DFT results

1. NaSc2InS4 [P2/m]: r2SCAN+rVV10 net magnetic moment μ 0.00 Bohr magnetons per atom
2. Tl4CO3F2 [Cm]: r²SCAN net magnetic moment μ 0.00 Bohr magnetons per atom
3. Cu2SiSeS2 [Imm2]: r²SCAN net magnetic moment μ 0.00 Bohr magnetons per atom
4. CrTiB2 [Pmc2_1]: r²SCAN net magnetic moment μ 0.00 Bohr magnetons per atom
5. Ni2Pd2Co2FeMn [Pmmm], 1/1 SL: GGA-PBEsol net magnetic moment μ 1.39 Bohr magnetons per atom
6. NOF3 [Pnma]: r2SCAN+D4 net magnetic moment μ 0.00 Bohr magnetons per atom
7. LiGaO2 [Pna21]: r²SCAN net magnetic moment μ 0.00 Bohr magnetons per atom
8. Na2CuSiO4 [Pc]: r²SCAN (remark: the magnetic order is undecided) net magnetic moment μ 0.12 Bohr magnetons per atom